DFT results

Calculations on the TiOs (B₂) system at a degree of Os richness of 0.75 with VASP (PBEsol) yield an avg. surface energy of 3.03 J/m^2, a scatter in the work function φ of 456 meV and a mean surface stress of 2.85 N/m.